{"formula": "ScZrRuRh", "sg": "F-43m", "xc": "r2SCAN", "cell volume [Å³]": 271.1, "number of formula units Z": 4, "volume per atom [Å³]": 16.94}